According to GW (G0W0 from r²SCAN), Th(NO3)2(OH)2·2H2O (C2/c) has a computed band gap of 7.38 eV.